Formula  Space group  System  Functional  Remark  Thermoelectric power (TEP) at room temperature with doping of 1e+18 per cubic centimetre [μV/K]  Thermoelectric power (TEP) at room temperature with doping of 1e+19 per cubic centimetre [μV/K]  Thermoelectric power (TEP) at room temperature with doping of 1e+20 per cubic centimetre [μV/K]  Thermoelectric power (TEP) at room temperature with doping of 1e+21 per cubic centimetre [μV/K]
PtSnS4  P2/m  electrons  r2SCAN + SOC  The undoped crystal's own electrons and holes change the coefficient by 10 μV/K or more up to 10¹⁸ per cm³ at 900 K, and the second set's often at heavier doping and lower temperature too. Those values hang on the gap, and on giving electrons and holes the same relaxation time. r2SCAN usually makes a gap too narrow. HSE06 gives these bands a gap of 1.82 eV  -558  -362  -182  -78
MgGaAlSe4  I-4  electrons  HSE06 + SOC  -  -304  -129  -49  -42